Computed values

Task: estimate the DFT (PBEsol) result for the Ta-Nb compound TaNb in Fd-3m.
Answer: cell volume 281.7 Å³ and number of formula units Z 8

Task: estimate the PET-MAD-S 1.6 (machine-learned potential) result for magnesium platinum tin germanide (Mg4Pt2SnGe) in P-6m2.
Answer: unit-cell volume 149.8 Å³ and number of formula units Z 1

Task: estimate the DFT (PBEsol) result for simple cubic Bi.
Answer: unit cell volume (1 atom) 33.33 Å³

Task: estimate the SevenNet-0 (machine-learned potential) result for GeO4Ti in Cmmm.
Answer: cell volume V (Z = 2) 123.0 Å³

Task: estimate the DFT (PBEsol) result for Co2GeNiSi2 in P4/mmm.
Answer: volume of the unit cell (6 atoms) 66.89 Å³ and volume per atom 11.15 Å³

Q: What does DFT (r2SCAN) give for bismuth zinc fluoride (BiZnF6) in P-31c?
A: The unit cell volume is 231.4 Å³, the number of formula units Z is 2 and the volume per atom is 14.46 Å³.

Q: What does PET-OMat-S (machine-learned potential) give for the Co-Cu-Al compound CoCuAl2 in I4/mmm?
A: The cell volume (Z = 4) is 198.2 Å³.

Q: What does DFT (r2SCAN) give for rock-salt AlN?
A: The volume of the unit cell (Z = 4) is 65.64 Å³.

Task: estimate the DFT (r2SCAN) result for ScIr2Al in P4/mmm.
Answer: cell volume (4 atoms) 59.84 Å³

Q: What does DFT (LDA) give for scheelite NbO4Y?
A: The unit cell volume (Z = 4) is 282.2 Å³.

Q: What does MACE-MPA-0 (machine-learned potential) give for STeZn2 in I-42d?
A: The cell volume V is 391.9 Å³, the number of formula units Z is 4 and the volume per atom is 24.49 Å³.

Task: estimate the r2SCAN+rVV10 result for zirconium iron nickel antimonide (Zr2FeNiSb2) in I-42d.
Answer: unit-cell volume 447.6 Å³ and number of atoms in the cell 24

Q: What does DFT (r2SCAN) give for zirconium oxide (ZrO2) in Pbcn?
A: The unit cell volume (12 atoms) is 149.3 Å³.

Q: What does vdW-DF3-opt2 give for In2Mg2SSe4 in P-3m1?
A: The unit cell volume (9 atoms) is 224.9 Å³ and the volume per atom is 24.99 Å³.

Q: What does DFT (LDA) give for ErFeO3 in Pnma?
A: The unit-cell volume (20 atoms) is 192.0 Å³ and the volume per atom is 9.600 Å³.

Task: estimate the r2SCAN+D3(BJ)-ATM result for CS2 in Pnma.
Answer: volume of the conventional unit cell 315.1 Å³ and number of atoms in the cell 12

Task: estimate the DFT (PBEsol) result for titanium iron carbide (Ti5Fe3C) in P4/mmm.
Answer: cell volume V 112.2 Å³ and number of formula units Z 1

Task: estimate the GFN1-xTB (tight binding) result for GeSi8Sn in Cm.
Answer: unit cell volume 460.3 Å³, number of atoms in the cell 20 and volume per atom 23.02 Å³

Task: estimate the DFT (r2SCAN) result for Li2HgSiS2Se2 in Fmm2.
Answer: cell volume (32 atoms) 713.4 Å³ and volume per atom 22.29 Å³

Q: What does r2SCAN+U+rVV10 give for FeNbCl8 in Cmcm?
A: The unit-cell volume is 1068 Å³, the number of formula units Z is 4 and the volume per atom is 26.69 Å³.

Task: estimate the GAM result for the Ni-Cu compound Ni5Cu3 in Cmmm.
Answer: cell volume V (Z = 2) 184.6 Å³

Task: estimate the MACE-MPA-0 (machine-learned potential) result for Al3As4B in R3m.
Answer: conventional cell volume (hexagonal axes) 510.0 Å³, number of formula units Z 3 and volume per atom 21.25 Å³

Q: What does r2SCAN+rVV10 give for the Mg-Pd-Au compound Mg2Pd3Au in P21/m?
A: The volume of the conventional unit cell is 186.4 Å³ and the number of formula units Z is 2.

Task: estimate the DFT (PBE) result for zinc-blende InP in F-43m.
Answer: cell volume V 212.2 Å³, number of formula units Z 4 and volume per atom 26.53 Å³

Task: estimate the DFT (r2SCAN) result for calcium tin telluride (Ca5Sn2Te8) in Immm.
Answer: cell volume (30 atoms) 1029 Å³

Q: What does DFT (r2SCAN) give for LiCa2YO4 in Fmm2?
A: The cell volume (Z = 4) is 421.8 Å³.

Task: estimate the MACE-MPA-0 (machine-learned potential) result for yttrium lithium oxide (YLiO2) in P63/mmc.
Answer: cell volume V 124.4 Å³, number of formula units Z 2 and volume per atom 15.55 Å³

Q: What does DFT (r2SCAN) give for I2O4Pb3Te in Amm2?
A: The volume of the conventional unit cell is 455.0 Å³, the number of atoms in the cell is 20 and the volume per atom is 22.75 Å³.

Q: What does DFT (r2SCAN) give for gold indium selenide (AuInSe2) in I-42m?
A: The cell volume is 462.9 Å³, the number of formula units Z is 4 and the volume per atom is 28.93 Å³.

Q: What does DFT (r2SCAN) give for La2UZrN4 in P2/m?
A: The cell volume V (8 atoms) is 122.8 Å³.

Q: What does AM05 give for KGe2H3O5 in P1?
A: The volume of the conventional unit cell (11 atoms) is 162.3 Å³.

Task: estimate the PET-OMat-S (machine-learned potential) result for RuGe in Pm-3m.
Answer: unit cell volume (2 atoms) 27.97 Å³ and volume per atom 13.98 Å³